Computed values

When MgZnCuInS4 in I-4 is calculated with r2SCAN (remark: without LO-TO splitting), the maximum zone-center phonon frequency (no LO-TO splitting) is 353 1/cm.
When C26H22Br2N2O2 in P-1 is calculated with r2SCAN+rVV10 shifted to the HSE06 gap, the refractive index at 589 nm in a direction 26° from the a axis is 1.74, the refractive index at 589 nm at 22° to the c axis is 2.06 and the 589 nm refractive index along an indicatrix axis inclined at 46° to b is 2.16.
We ran PET-OMat-S (machine-learned potential) on Ti2AlC in R-3m and found that its energy difference ΔE with respect to the P63/mmc phase is 31.14 meV per atom.
When Cs2BiGaBr6 in I4/m is calculated with r2SCAN+rVV10 shifted to the HSE06 gap, the ordinary refractive index at 589 nm is 2.95 and the refractive index nc at 589 nm is 3.06.
When P6_3/mmc GaS(0001) on top of R-3m Sr3P2O8(0001) is calculated with r2SCAN+rVV10 with HSE06 band edges, the valence band offset of GaS with respect to Sr3P2O8 is -0.35 eV and the conduction band offset of GaS with respect to Sr3P2O8 is -5.61 eV.
We ran r2SCAN+rVV10 on LiPu3Cl8 in R-3m and found that its μ_0M_s is 0.65 T and its degree of spin polarisation at the Fermi energy is 100 %.
We ran r2SCAN on PrCo2Ga in P2/m and found that its mean-field transition temperature TMF without 4f moments is 620 K and its Curie–Weiss temperature excluding 4f moments is 160 K.
We ran r2SCAN+D3(BJ)-ATM on NbIr3 in Pm-3m (+3% uniaxial strain along [110]) and found that its near-Fermi-level density of states (DOS, window half-width ≈ 0.2 eV) is 0.362 states/eV per atom, its Fermi-surface average of vF is 6.409 10⁵ m/s, its strain energy per atom is 21.62 meV per atom and its tension-positive uniaxial stress is 14.95 GPa.